Calculated properties

We ran DFT-LDA on LiPt7 (Fm-3m, #225) and found that its volume of the unit cell (Z = 4) is 456.8 Å³.
When RbYTe2 (P63/mmc) is calculated with r²SCAN+rVV10, the volume of the unit cell is 294.3 Å³ and the number of formula units Z is 2.
When O4SeZn (Cmcm, #63) is calculated with RPBE, the volume of the unit cell (24 atoms) is 320.3 Å³ and the volume per atom is 13.35 Å³.
We ran r²SCAN+U on CaMo2O9P2 (Pnma, #62) and found that its volume of the unit cell (Z = 4) is 717.4 Å³.
We ran r²SCAN+rVV10 on HgI4InRb (C2/m, #12) and found that its volume of the unit cell is 1269 Å³, its number of formula units Z is 4 and its volume per atom is 45.33 Å³.
When Ba4In2Se5Te2 (P4/mbm, #127) is calculated with r²SCAN, the volume of the unit cell (26 atoms) is 862.4 Å³.
We ran r²SCAN+SOC on GeSi (P63mc, #186) and found that its volume of the unit cell is 170.3 Å³, its number of formula units Z is 4 and its volume per atom is 21.29 Å³.
When Ag2Ba2O5 (Pbam, #55) is calculated with r²SCAN, the volume of the unit cell (18 atoms) is 279.5 Å³.